Computed values

According to HSE06+D3, CdGa4Sb4Te in R3m has a unit cell volume (hexagonal axes) of 861.0 Å³ and a number of formula units Z of 3.

According to r2SCAN-L, NbTaC2 in R-3m, rhombohedral has a unit cell volume (hexagonal axes) of 135.0 Å³, a number of atoms in the cell of 12 and a volume per atom of 11.25 Å³.

According to r²SCAN, MnAu2Zn2 in C2/m, monoclinic has a unit cell volume of 156.1 Å³ and a number of formula units Z of 2.

According to LDA, tiemannite (mercuric selenide) has a unit cell volume of 223.9 Å³, a number of atoms in the cell of 8 and a volume per atom of 27.98 Å³.

According to GGA-PBEsol, Rb2TlSbCl6 in Fm-3m, cubic has a unit cell volume of 1371 Å³ and a number of atoms in the cell of 40.

At the SevenNet-0 (machine-learned potential) level, Li2HfWO6 in R3 shows a unit cell volume (hexagonal axes, Z = 3) of 331.9 Å³ and a volume per atom of 11.06 Å³.

At the r2SCAN+rVV10 level, Ti4SnSe8 in R-3m, rhombohedral shows a unit cell volume (hexagonal axes) of 931.3 Å³ and a number of formula units Z of 3.

According to PET-OMat-S (machine-learned potential), Eu2Fe4AsP3 in Amm2, orthorhombic has a unit cell volume of 315.7 Å³ and a number of atoms in the cell of 20.

According to r²SCAN, KTlCdSiS4 in I222, orthorhombic has a unit cell volume (16 atoms) of 391.5 Å³.

According to r2SCAN+rVV10, Ge2S3 in P-31m, trigonal has a unit cell volume of 244.0 Å³, a number of atoms in the cell of 10 and a volume per atom of 24.40 Å³.

At the r2SCAN+rVV10 level, Rb2Ni9In11 in R-3m, rhombohedral shows a unit cell volume (hexagonal axes) of 1353 Å³, a number of atoms in the cell of 66 and a volume per atom of 20.50 Å³.

According to GGA-PBE, LaCo2NiIn6 in Pmmn has a unit cell volume of 413.0 Å³ and a number of atoms in the cell of 20.

According to r²SCAN, LaAgO in P4/nmm, tetragonal has a unit cell volume of 128.2 Å³ and a number of atoms in the cell of 6.

According to r²SCAN, Cd2ZnSSe2 in Cmc2_1, orthorhombic has a unit cell volume of 610.6 Å³, a number of atoms in the cell of 24 and a volume per atom of 25.44 Å³.

At the r2SCAN+rVV10 level, PtGa2SiS6 in C2/c, monoclinic shows a unit cell volume (40 atoms) of 886.4 Å³.

At the r²SCAN level, Ru2ZnGe in P4/mmm, tetragonal shows a unit cell volume (Z = 1) of 54.04 Å³ and a volume per atom of 13.51 Å³.

At the r2SCAN+U level, RbFe2F6 in P42/mmc shows a unit cell volume of 264.2 Å³, a number of atoms in the cell of 18 and a volume per atom of 14.68 Å³.

According to r2SCAN+rVV10, Cu3Ga2P4 in Amm2 has a unit cell volume of 2406 Å³ and a number of atoms in the cell of 144.

According to LDA, KRbCdFCl3 in Imm2, orthorhombic has a unit cell volume of 343.1 Å³ and a number of formula units Z of 2.

According to GGA-PBEsol, AlZn in Cm has a unit cell volume (Z = 6) of 183.5 Å³.

According to WC, zinc-blende beryllia has a unit cell volume (8 atoms) of 55.90 Å³.

According to r²SCAN, Ba3TiWO8 in R3m has a unit cell volume (hexagonal axes, Z = 3) of 658.3 Å³ and a volume per atom of 16.88 Å³.

According to r²SCAN, Ga2PSb in Cm has a unit cell volume of 387.2 Å³, a number of formula units Z of 4 and a volume per atom of 24.20 Å³.

According to PBEsol+D3(BJ), Cu2CdSiTe4 in Fmm2, orthorhombic has a unit cell volume (Z = 4) of 840.0 Å³.

According to r²SCAN, CaScMg6 in P-6m2, hexagonal has a unit cell volume (8 atoms) of 197.0 Å³ and a volume per atom of 24.63 Å³.

According to HSE, Ba2SrCa7Cd2 in I4mm has a unit cell volume of 1035 Å³, a number of formula units Z of 2 and a volume per atom of 43.15 Å³.

According to GGA-PBEsol, CuIn3 in C2/m, monoclinic has a unit cell volume (Z = 2) of 170.6 Å³ and a volume per atom of 21.32 Å³.

According to HSE06+D3, AgBiTeSe in R3m, rhombohedral has a unit cell volume (hexagonal axes) of 305.8 Å³ and a number of formula units Z of 3.

At the GGA-PBEsol level, HgGa2S4 (mercury gallium sulfide) in C2, monoclinic shows a unit cell volume (Z = 2) of 310.7 Å³.

According to MEAM (force field), A15 V3Pt in Pm-3n, cubic has a unit cell volume (8 atoms) of 112.1 Å³ and a volume per atom of 14.01 Å³.

According to r2SCANh, BeTiN2 in Pnma has a unit cell volume (Z = 4) of 141.8 Å³.

According to LDA, WMoAs2I2 in P-6m2, hexagonal has a unit cell volume (6 atoms) of 123.7 Å³.